* brookite-structured TiO2(001) with a Mo(110) overlayer: r2SCAN+rVV10 interface spacing 1.75 Å
* RbNdMo2O8 (Pbcn), Rb on Nd's site, in the growth that favours it most: r2SCAN with HSE06 band edges ΔEf(q = -1) with the Fermi energy at the VBM 5.34 eV, ΔEf(q = -2) with the Fermi energy at the VBM 7.72 eV
* Mg4MnTe4Se (I-4, No. 82), T/K = 300: r2SCAN+rVV10 lattice thermal conductivity along the a axis within a single 100 nm grain 3.4 W/(m·K), lattice thermal conductivity κL of an individual 100 nm crystallite along the b axis 3.4 W/(m·K), intragrain lattice thermal conductivity along c for a grain size of 100 nm 3.2 W/(m·K)
* Co2MnFe3(PO4)6 (R3, No. 146): r2SCAN+U VB effective density of states at room temperature 3e+20 cm⁻³, energy offset ΔE to the next same-spin valence band 0.01 eV, energy offset to the valence-band maximum of the other spin channel 0.09 eV
* Sr2LaNbO6 (P21/c, No. 14): r2SCAN meta-GGA bulk modulus 132 GPa
* Rb3Mo2Br9 (P63/mmc, No. 194): HSE06 hybrid DFT calculated min. direct gap 3.26 eV
* Sc4CO (Imma, No. 74), (110) surface: r2SCAN meta-GGA surface energy σ 1.24 J/m²
* MgZn4S3Te2 (R3m, No. 160): SCAN calculated min. direct gap 0.741 eV
* KSi2O4(OH) (C2/m, No. 12): r2SCAN meta-GGA atomic volume 13.7 A^3/atom
* Pnma Nb2C(011) on I-42d CdGeAs2(100): r2SCAN+rVV10 (remark: this method failed a lab check: work of separation) ideal work of separation (W_sep) 2.47 J/m²
* LaPtSn2 (Cmcm, No. 63): r2SCAN meta-GGA plasma frequency 3.40 eV, vF,rms 5.30 ×10⁵ m/s, figure of merit ρ0λ 24.0 ×10⁻¹⁶ Ω m², lowest plasma frequency ωp 2.67 eV, maximum plasma frequency 3.89 eV, figure of merit ρλ along the optimal transport axis 18.7 ×10⁻¹⁶ Ω m²
* Rb2AgBr3 (Pnma, No. 62): r2SCAN+rVV10 and r2SCAN electron–LO-phonon coupling constant αe 2.68, polaronic binding energy of a conduction electron 44 meV, electron polaron mass 0.62 m₀, mean polar LO phonon energy 16 meV
* Cs2V5O13 (I4mm, No. 107): r2SCAN+U elastic stiffness constant C11 62.7 GPa, elastic stiffness constant C12 12.2 GPa, elastic stiffness constant C13 6.0 GPa, elastic stiffness constant C33 20.6 GPa, elastic stiffness constant C44 12.4 GPa, elastic stiffness constant C66 26.9 GPa
* InGa3P2Sb2 (P3m1, No. 156), fixed InAl3P2Sb2 cell: r2SCAN meta-GGA average nearest-neighbor distance 2.519 Å, average nearest-neighbor distance at the 4-coordinate Ga site 2.572 Å
* YAg3Ga (Pmmn, No. 59): r2SCAN meta-GGA interband part of Im ε(ω) at a photon energy of 0.5 eV 83, interband part of Im ε(ω) at a photon energy of 0.75 eV 60, interband part of Im ε(ω) at a photon energy of 1 eV 33, interband part of Im ε(ω) at a photon energy of 1.25 eV 19, interband part of Im ε(ω) at a photon energy of 1.5 eV 14, interband part of Im ε(ω) at a photon energy of 2 eV 12
* CsAgC2 (P42/mmc, No. 131): r2SCAN meta-GGA mh* (ab plane) 1.0 m₀, c-axis hole effective mass 8.6 m₀